{"formula": "Ba16NiZn2Si29", "sg": "Pmm2", "case": "wavelength: 633, thickness: 10", "xc": "r²SCAN+rVV10", "CIELAB b*": 2, "chroma √(a*² + b*²)": 7, "solar-weighted absorptance of a planar surface [%]": 50, "visible light transmittance of a film 10 nm thick [%]": 48, "spectral width of the hyperbolic region [eV]": 0.00, "difference in reflectivity between polarization directions at a wavelength of 633 nm [points]": 17}